According to mBEEF, CrZn12 (Im-3, cubic) (remark: not the ground state) has a net moment per formula unit of 3.61 μB.